Simulation summary

monoclinic gadolinium borate (P2_1/c) was studied in r2SCAN+rVV10, where its cell volume V equals 234.6 Å³ and its number of atoms in the cell equals 20.